Simulation summary

| Formula | Space group | Case | Method | Remark | Result |
|---|---|---|---|---|---|
| CaCuGa2Si | C2, monoclinic | - | N12 | - | electronic DOS in a window of about ±0.4 eV centered on the Fermi energy 0.210 states/eV per atom |
| Bi2NbP2Ta | Pm, monoclinic | - | DFT (PBEsol) | - | electronic DOS in a window of about ±0.4 eV centered on the Fermi energy 0.495 states/eV per atom; polycrystalline shear modulus in the Voigt-Reuss-Hill approximation 41.38 GPa; E_Hill 107.4 GPa; Poisson's ratio from the Hill-averaged bulk and shear moduli 0.298; longitudinal sound speed in the polycrystalline material 3.735 km/s; polycrystalline transverse sound velocity 2.004 km/s |
| ordered Sn0.6Ge0.4 | F222, orthorhombic | - | DFT (PBEsol) | - | electronic DOS in a window of about ±0.4 eV centered on the Fermi energy 0.098 states/eV per atom |
| Al2Ca2Ga2GeSn | Cmm2, orthorhombic | superlattice with 2/2 periodicity | DFT (PBEsol) | - | electronic DOS in a window of about ±0.4 eV centered on the Fermi energy 0.420 states/eV per atom |
| Au2PtSc4Zn | R-3m, rhombohedral | gallium substitutional on platinum, 1 out of 4 | OFR2 | - | electronic DOS in a window of about ±0.4 eV centered on the Fermi energy 0.704 states/eV per atom |
| Se4Ti3 | P63/m, hexagonal | silver substitutional on titanium, 1 out of 12 | DFT (r2SCAN) | doubtful: the average over energy may be far from the value at the Fermi level itself, and can even change the other way | electronic DOS in a window of about ±0.4 eV centered on the Fermi energy 0.638 states/eV per atom |
| Au3BaSi | C2/m, monoclinic | - | DFT (r2SCAN) | - | electronic DOS in a window of about ±0.4 eV centered on the Fermi energy 0.397 states/eV per atom |
| MoReS2SeTe | P3m1, trigonal | superlattice with 1/1 periodicity | rev-vdW-DF2 | - | electronic DOS in a window of about ±0.4 eV centered on the Fermi energy 0.346 states/eV per atom |
| CuIn2MnS4 | I-42m, tetragonal | rhenium substitutional on manganese, 1 out of 4 | hybrid DFT (HSE06) | - | electronic DOS in a window of about ±0.4 eV centered on the Fermi energy 0.227 states/eV per atom; spin polarisation in the vicinity of the Fermi level 1.58 %; total spin magnetic moment of the cell 13.49 Bohr magnetons; largest local magnetic moment (spin contribution) 4.376 Bohr magnetons |
| MoSi5Ge6 | P3m1 | - | GFN1-xTB (tight binding) | - | electronic DOS in a window of about ±0.4 eV centered on the Fermi energy 0.582 states/eV per atom; polycrystalline shear modulus in the Voigt-Reuss-Hill approximation 26.06 GPa; E_Hill 70.12 GPa; C11 110.9 GPa; C12 46.64 GPa; C13 58.40 GPa |
| Al7Nb2RuTi2 | Imm2, orthorhombic | - | vdW-DF | - | electronic DOS in a window of about ±0.4 eV centered on the Fermi energy 0.582 states/eV per atom |
| AgAuSr | Pnma, orthorhombic | - | AM05 | - | electronic DOS in a window of about ±0.4 eV centered on the Fermi energy 0.347 states/eV per atom |
| FeGa | R-3m, rhombohedral | - | HSE12s | doubtful: the run may have ended in a false, metastable or unconverged electronic or spin state | electronic DOS in a window of about ±0.4 eV centered on the Fermi energy 0.292 states/eV per atom; spin polarisation in the vicinity of the Fermi level -26.82 %; largest local magnetic moment (spin contribution) 3.030 Bohr magnetons |
| Ca2GeN2Rh2Si | P4mm, tetragonal | superlattice with 1/1 periodicity | DFT (r2SCAN) | - | electronic DOS in a window of about ±0.4 eV centered on the Fermi energy 0.192 states/eV per atom |
| As2Ga4NP | Pmm2, orthorhombic | oxygen substitutional on nitrogen, 1 out of 4 | hybrid DFT (HSE06) | - | electronic DOS in a window of about ±0.4 eV centered on the Fermi energy 0.080 states/eV per atom |
| Al2NY6 | Fm-3m, cubic | neutral hydrogen interstitial, supercell of 36 atoms | DFT (r2SCAN) | - | electronic DOS in a window of about ±0.4 eV centered on the Fermi energy 0.764 states/eV per atom |
| LaIrPdSb2 | P4/nmm | - | hybrid DFT (HSE06) | - | electronic DOS in a window of about ±0.4 eV centered on the Fermi energy 0.325 states/eV per atom |
| NbSe4 | C2/c | - | optB88-vdW | - | electronic DOS in a window of about ±0.4 eV centered on the Fermi energy 0.276 states/eV per atom |
| Hf2N3Y | P-3m1, trigonal | - | DFT (PBEsol) | - | electronic DOS in a window of about ±0.4 eV centered on the Fermi energy 0.248 states/eV per atom |
| Cu3Ti | P4/mmm, tetragonal | - | DFT (r2SCAN) | doubtful | electronic DOS in a window of about ±0.4 eV centered on the Fermi energy 1.057 states/eV per atom; spin polarisation in the vicinity of the Fermi level 31.60 %; largest local magnetic moment (spin contribution) 0.952 Bohr magnetons |
| Nb4IrPd3Si4 | Pm | Ga substituting for Si (site 4 of 4), 1 in 8 | optB88-vdW | - | electronic DOS in a window of about ±0.4 eV centered on the Fermi energy 0.529 states/eV per atom |
| Co3NiRu | Imm2, orthorhombic | - | DFT (r2SCAN) | - | electronic DOS in a window of about ±0.4 eV centered on the Fermi energy 1.094 states/eV per atom; largest local magnetic moment (spin contribution) 1.957 Bohr magnetons |
| D024 Pt3Zr | P63/mmc, hexagonal | tantalum substitutional on zirconium (site 2 of 2), 1 out of 8 | DFT (PBEsol) | - | electronic DOS in a window of about ±0.4 eV centered on the Fermi energy 0.267 states/eV per atom |
| SnGe | F-43m | - | DFT (PBEsol) | - | electronic DOS in a window of about ±0.4 eV centered on the Fermi energy 0.071 states/eV per atom; ω_max(Γ) of the simulation cell 227.3 cm⁻¹ |
| C6Nb3Ti2W | P-3m1, trigonal | - | r2SCAN+SOC | - | electronic DOS in a window of about ±0.4 eV centered on the Fermi energy 0.342 states/eV per atom |
| Co3Ga3Ge | R-3m, rhombohedral | neutral germanium-site vacancy, supercell of 28 atoms | r2SCAN+rVV10 | - | electronic DOS in a window of about ±0.4 eV centered on the Fermi energy 0.422 states/eV per atom; spin polarisation in the vicinity of the Fermi level 14.65 %; total spin magnetic moment of the cell 5.254 Bohr magnetons; largest local magnetic moment (spin contribution) 0.507 Bohr magnetons |
| BaBiN3 | Pm-3m, cubic | - | DFT (PBEsol) | - | electronic DOS in a window of about ±0.4 eV centered on the Fermi energy 1.011 states/eV per atom |
| As4PSe3Y8 | R-3m, rhombohedral | neutral arsenic-site vacancy (site 2 of 2), supercell of 32 atoms | hybrid DFT (HSE06) | - | electronic DOS in a window of about ±0.4 eV centered on the Fermi energy 0.290 states/eV per atom |
| hcp Fe | P63/mmc, hexagonal | substitutional ruthenium, 1 out of 36 | DFT (PBEsol) | doubtful | electronic DOS in a window of about ±0.4 eV centered on the Fermi energy 1.232 states/eV per atom |
| C3Si2V | Cmc21, orthorhombic | keeping the MoSi2C3 lattice | DFT (PBEsol) | - | electronic DOS in a window of about ±0.4 eV centered on the Fermi energy 0.422 states/eV per atom; spin polarisation in the vicinity of the Fermi level 43.53 %; largest local magnetic moment (spin contribution) 0.822 Bohr magnetons |
| Ge4S3SeTe4 | P3m1 | - | BEEF-vdW | - | electronic DOS in a window of about ±0.4 eV centered on the Fermi energy 0.642 states/eV per atom |
| Ni7Pt5 | C2/m, monoclinic | - | hybrid DFT (HSE06) | - | electronic DOS in a window of about ±0.4 eV centered on the Fermi energy 0.280 states/eV per atom; spin polarisation in the vicinity of the Fermi level -15.48 %; largest local magnetic moment (spin contribution) 1.201 Bohr magnetons |